r2SCAN meta-GGA gives LaAlSi [P-6m2] a lanthanum electric field gradient (Vzz) of 4.79 ×10²¹ V/m², an EFG asymmetry (La) of 0.00, an unsigned quadrupole coupling constant (QCC) of La of 23.9 MHz, a highest nuclear quadrupole resonance frequency of lanthanum of 5.11 MHz, an aluminum electric field gradient (Vzz) of -0.34 ×10²¹ V/m² and an EFG asymmetry (Al) of 0.00.

r2SCAN+rVV10 predicts that Li₃LuI₆ [C2] has a lutetium electric field gradient (Vzz) of -1.83 ×10²¹ V/m², an EFG asymmetry (Lu) of 0.03, an unsigned quadrupole coupling constant (QCC) of Lu of 154 MHz and a highest nuclear quadrupole resonance frequency of lutetium of 33.1 MHz.

r2SCAN meta-GGA gives Ca₂Rh₃PdAs₄ [P-4m2] a calcium electric field gradient (Vzz) of -0.26 ×10²¹ V/m², an EFG asymmetry (Ca) of 0.45, an unsigned quadrupole coupling constant (QCC) of Ca of 0.253 MHz and a highest nuclear quadrupole resonance frequency of calcium of 0.053 MHz.

r2SCAN meta-GGA gives ordered Ba₀.₅Sr₁.₅Ga [Pmc2₁] a barium electric field gradient (Vzz) of 9.93 ×10²¹ V/m², an EFG asymmetry (Ba) of 0.52, an unsigned quadrupole coupling constant (QCC) of Ba of 56.6 MHz and a highest nuclear quadrupole resonance frequency of barium of 29.6 MHz.

r2SCAN meta-GGA gives CrFe₅Ni₆ [C2/m] a chromium electric field gradient (Vzz) of -0.99 ×10²¹ V/m², an EFG asymmetry (Cr) of 0.79, an unsigned quadrupole coupling constant (QCC) of Cr of 3.60 MHz and a highest nuclear quadrupole resonance frequency of chromium of 1.98 MHz.

r2SCAN meta-GGA gives TiMnRhAl [I-4m2] a titanium electric field gradient (Vzz) of -0.57 ×10²¹ V/m², an EFG asymmetry (Ti) of 0.69, an unsigned quadrupole coupling constant (QCC) of Ti of 3.38 MHz, a highest nuclear quadrupole resonance frequency of titanium of 0.688 MHz, a manganese electric field gradient (Vzz) of 0.29 ×10²¹ V/m² and an EFG asymmetry (Mn) of 0.00.

r2SCAN meta-GGA predicts that ThV₄O₁₂ [I4₁/acd] has a thorium electric field gradient (Vzz) of -19.0 ×10²¹ V/m², an EFG asymmetry (Th) of 0.23, an unsigned quadrupole coupling constant (QCC) of Th of 1426 MHz, a highest nuclear quadrupole resonance frequency of thorium of 423 MHz, a vanadium electric field gradient (Vzz) of -2.83 ×10²¹ V/m² and an EFG asymmetry (V) of 0.61.

r2SCAN meta-GGA gives NaPdIO₆ [P312] a sodium electric field gradient (Vzz) of -0.53 ×10²¹ V/m², an EFG asymmetry (Na) of 0.00, an unsigned quadrupole coupling constant (QCC) of Na of 1.34 MHz, a highest nuclear quadrupole resonance frequency of sodium of 0.668 MHz, an iodine electric field gradient (Vzz) of 6.12 ×10²¹ V/m² and an EFG asymmetry (I) of 0.00.

r2SCAN meta-GGA predicts that La₂CrRh₃As₄ [P-4m2] has a lanthanum electric field gradient (Vzz) of -0.95 ×10²¹ V/m², an EFG asymmetry (La) of 0.09, an unsigned quadrupole coupling constant (QCC) of La of 4.74 MHz, a highest nuclear quadrupole resonance frequency of lanthanum of 1.02 MHz, a chromium electric field gradient (Vzz) of -1.74 ×10²¹ V/m² and an EFG asymmetry (Cr) of 0.00.

r2SCAN meta-GGA gives MnFeGe [Pnma] a manganese electric field gradient (Vzz) of 2.93 ×10²¹ V/m², an EFG asymmetry (Mn) of 0.87, an unsigned quadrupole coupling constant (QCC) of Mn of 23.4 MHz, a highest nuclear quadrupole resonance frequency of manganese of 6.32 MHz, an iron electric field gradient (Vzz) of -2.38 ×10²¹ V/m² and an EFG asymmetry (Fe) of 0.17.

r2SCAN meta-GGA gives Y₂RhGa₃ [Cm] a rhodium electric field gradient (Vzz) of 3.73 ×10²¹ V/m² and an EFG asymmetry (Rh) of 0.47.

r2SCAN+rVV10 predicts that Y6Te3Se2S [C2/m] has a selenium electric field gradient (Vzz) of -2.01 ×10²¹ V/m², an EFG asymmetry (Se) of 0.22, a sulfur electric field gradient (Vzz) of -0.42 ×10²¹ V/m², an EFG asymmetry (S) of 0.60, an unsigned quadrupole coupling constant (QCC) of S of 0.713 MHz and a highest nuclear quadrupole resonance frequency of sulfur of 0.377 MHz.

r2SCAN meta-GGA predicts that NiMnVS₄ [Imma] has a nickel electric field gradient (Vzz) of 0.60 ×10²¹ V/m², an EFG asymmetry (Ni) of 0.08, an unsigned quadrupole coupling constant (QCC) of Ni of 2.37 MHz, a highest nuclear quadrupole resonance frequency of nickel of 1.18 MHz, a manganese electric field gradient (Vzz) of 0.95 ×10²¹ V/m² and an EFG asymmetry (Mn) of 0.34.

r2SCAN meta-GGA gives ScZr₃P₄ [P2/c] a scandium electric field gradient (Vzz) of -0.24 ×10²¹ V/m², an EFG asymmetry (Sc) of 0.20, an unsigned quadrupole coupling constant (QCC) of Sc of 1.28 MHz and a highest nuclear quadrupole resonance frequency of scandium of 0.272 MHz.

r2SCAN meta-GGA gives Ni₇Al [Fm-3m] an aluminum electric field gradient (Vzz) of 0.00 ×10²¹ V/m².

r2SCAN meta-GGA gives SrGe₂F₁₁ [Ima2] a strontium electric field gradient (Vzz) of -3.35 ×10²¹ V/m², an EFG asymmetry (Sr) of 0.85, an unsigned quadrupole coupling constant (QCC) of Sr of 24.7 MHz and a highest nuclear quadrupole resonance frequency of strontium of 3.86 MHz.